Within r2SCAN+rVV10, trigonal HgNpS2 (space group P-3m1, No. 164) is found to have an E_above_hull of 178 meV atom⁻¹, a cohesive energy Ec of 4.20 eV per atom, a ρ of 7.37 g/cm3 and an energy of formation including the spin-orbit interaction of -1.176 eV per atom.

cubic CdThF6 (space group Fm-3m, No. 225) was studied in r2SCAN, where its E_above_hull equals 111 meV atom⁻¹, its cohesive energy Ec equals 5.13 eV per atom, its ρ equals 4.30 g/cm3 and its energy of formation including the spin-orbit interaction equals -3.598 eV per atom.

Within r2SCAN+rVV10, tetragonal RbLiCdS2 (space group I-4m2, No. 119) is found to have an E_above_hull of 0.0 meV atom⁻¹, a cohesive energy Ec of 3.23 eV per atom and a ρ of 3.76 g/cm3.

orthorhombic GeH2SI2 (space group Cmc2_1, No. 36) was studied in r2SCAN+rVV10, where its E_above_hull equals 63 meV atom⁻¹, its cohesive energy Ec equals 2.63 eV per atom, its ρ equals 3.46 g/cm3 and its energy of formation including the spin-orbit interaction equals -0.172 eV per atom.

monoclinic cesium neodymium tetraphosphate (space group P2_1, No. 4) was studied in r2SCAN (remark: 4f levels left out), where its E_above_hull equals 7 meV atom⁻¹ and its ρ equals 3.42 g/cm3.

cubic ordered FrBr0.75Cl0.25 (space group Pm-3m, No. 221) was studied in r2SCAN+rVV10, where its E_above_hull equals 59 meV atom⁻¹, its ρ equals 4.98 g/cm3 and its energy of formation including the spin-orbit interaction equals -2.002 eV per atom.

Within r2SCAN, tetragonal NaLi2USe4 (space group I4/mmm, No. 139) is found to have an E_above_hull of 37 meV atom⁻¹, a cohesive energy Ec of 3.88 eV per atom, a ρ of 5.39 g/cm3 and an energy of formation including the spin-orbit interaction of -1.410 eV per atom.

Pr5C2Cl9 (space group P-1) was studied in r2SCAN (remark: 4f levels left out), where its E_above_hull equals 0.0 meV atom⁻¹ and its ρ equals 4.45 g/cm3.

Within r2SCAN+rVV10, monoclinic diphosphorus trisulfide (space group P2_1/c, No. 14) is found to have an E_above_hull of 26 meV atom⁻¹, a cohesive energy Ec of 3.45 eV per atom and a ρ of 2.32 g/cm3.

Within r2SCAN, rhombohedral Tl2BaCr2O8 (space group R-3m, No. 166) is found to have an E_above_hull of 0.0 meV atom⁻¹, a cohesive energy Ec of 4.79 eV per atom, a ρ of 6.08 g/cm3 and an energy of formation including the spin-orbit interaction of -1.999 eV per atom.

Within r2SCAN+U, monoclinic Cs2Cu2NiF6 (space group C2/m, No. 12) is found to have an E_above_hull of 150 meV atom⁻¹ and a ρ of 5.14 g/cm3.

tetragonal PdPt3S4 (space group P4_2/m, No. 84) was studied in r2SCAN, where its E_above_hull equals 23 meV atom⁻¹, its cohesive energy Ec equals 4.62 eV per atom, its ρ equals 9.92 g/cm3 and its energy of formation including the spin-orbit interaction equals -0.481 eV per atom.

Within r2SCAN, trigonal SrNpZrO6 (space group P-31c, No. 163) is found to have an E_above_hull of 82 meV atom⁻¹, a cohesive energy Ec of 6.56 eV per atom, a ρ of 6.01 g/cm3 and an energy of formation including the spin-orbit interaction of -3.382 eV per atom.

C6H6As2Cl4N2 (space group P-1) was studied in r2SCAN+rVV10, where its E_above_hull equals 206 meV atom⁻¹, its cohesive energy Ec equals 4.32 eV per atom and its ρ equals 2.28 g/cm3.

Within r2SCAN+rVV10, triclinic C24H20Cl2N4 (space group P-1, No. 2) is found to have an E_above_hull of 251 meV atom⁻¹, a cohesive energy Ec of 5.09 eV per atom and a ρ of 1.50 g/cm3.

rhombohedral Cs2NaAu3F12 (space group R-3, No. 148) was studied in r2SCAN, where its E_above_hull equals 0.0 meV atom⁻¹, its cohesive energy Ec equals 3.24 eV per atom, its ρ equals 5.68 g/cm3 and its energy of formation including the spin-orbit interaction equals -1.968 eV per atom.

triclinic C15H15NSe2 (space group P-1, No. 2) was studied in r2SCAN+rVV10, where its E_above_hull equals 176 meV atom⁻¹, its cohesive energy Ec equals 4.87 eV per atom and its ρ equals 1.88 g/cm3.

cubic Cs2UI6 (space group Fm-3m, No. 225) was studied in r2SCAN+U, where its E_above_hull equals 0.0 meV atom⁻¹ and its ρ equals 4.78 g/cm3.

Within r2SCAN+rVV10, tetragonal CsK2SbS4 (space group I-42m, No. 121) is found to have an E_above_hull of 55 meV atom⁻¹, a cohesive energy Ec of 3.26 eV per atom, a ρ of 2.79 g/cm3 and an energy of formation including the spin-orbit interaction of -1.040 eV per atom.

Within r2SCAN+rVV10, triclinic FrSb2Se4 (space group P-1, No. 2) is found to have an E_above_hull of 0.0 meV atom⁻¹, a ρ of 5.85 g/cm3 and an energy of formation including the spin-orbit interaction of -0.590 eV per atom.

Within r2SCAN+rVV10, orthorhombic CsAgSe (space group Cmcm, No. 63) is found to have an E_above_hull of 7 meV atom⁻¹, a cohesive energy Ec of 3.01 eV per atom and a ρ of 4.60 g/cm3.

CaBiTaO6 (space group P-31c) was studied in r2SCAN, where its E_above_hull equals 100 meV atom⁻¹, its cohesive energy Ec equals 5.57 eV per atom, its ρ equals 6.89 g/cm3 and its energy of formation including the spin-orbit interaction equals -2.258 eV per atom.

Ag2SnTe3 (space group Cmc21) was studied in r2SCAN+rVV10, where its E_above_hull equals 48 meV atom⁻¹, its cohesive energy Ec equals 3.00 eV per atom, its ρ equals 6.02 g/cm3 and its energy of formation including the spin-orbit interaction equals -0.106 eV per atom.

Sr2BiInSe5 (space group Cmc21) was studied in r2SCAN+rVV10, where its E_above_hull equals 0.0 meV atom⁻¹, its cohesive energy Ec equals 3.90 eV per atom, its ρ equals 5.87 g/cm3 and its energy of formation including the spin-orbit interaction equals -1.359 eV per atom.

Within r2SCAN+rVV10, orthorhombic KY2I7 (space group Cmmm, No. 65) is found to have an E_above_hull of 127 meV atom⁻¹, a cohesive energy Ec of 3.49 eV per atom, a ρ of 4.11 g/cm3 and an energy of formation including the spin-orbit interaction of -1.497 eV per atom.

Within r2SCAN, orthorhombic RbPb2F5 (space group Immm, No. 71) is found to have an E_above_hull of 45 meV atom⁻¹, a cohesive energy Ec of 3.95 eV per atom, a ρ of 6.61 g/cm3 and an energy of formation including the spin-orbit interaction of -2.514 eV per atom.

Within r2SCAN, beta-dizirconium oxide phosphate is found to have an E_above_hull of 0.0 meV atom⁻¹, a cohesive energy Ec of 6.45 eV per atom and a ρ of 3.73 g/cm3.

monoclinic Ag3FeF7 (space group Cm, No. 8) was studied in r2SCAN+U, where its E_above_hull equals 33 meV atom⁻¹ and its ρ equals 5.65 g/cm3.

trigonal RbPbYCl6 (space group P-31c, No. 163) was studied in r2SCAN+rVV10, where its E_above_hull equals 49 meV atom⁻¹, its cohesive energy Ec equals 3.99 eV per atom, its ρ equals 3.26 g/cm3 and its energy of formation including the spin-orbit interaction equals -2.156 eV per atom.

Within r2SCAN+rVV10, monoclinic C4H5N9Zn (space group P2_1/c, No. 14) is found to have an E_above_hull of 242 meV atom⁻¹, a cohesive energy Ec of 4.55 eV per atom and a ρ of 1.97 g/cm3.

In experiments on Bi2TeSe2 (R-3m), the density is 7.94 g/cm³ (tetradymite structure, from X-ray cell) and the formation enthalpy is -128 kJ/mol, or -0.265 eV/atom. Within r2SCAN+rVV10, skippenite (Bi2TeSe2) (space group R-3m) is found to have an E_above_hull of 41 meV atom⁻¹, a cohesive energy Ec of 2.95 eV per atom, a ρ of 7.55 g/cm3 and an energy of formation including the spin-orbit interaction of -0.252 eV per atom.

Within r2SCAN, orthorhombic Cu2ZnSnSe2S2 (space group Fmm2, No. 42) is found to have an E_above_hull of 21 meV atom⁻¹, a cohesive energy Ec of 3.45 eV per atom, a ρ of 5.17 g/cm3 and an energy of formation including the spin-orbit interaction of -0.512 eV per atom.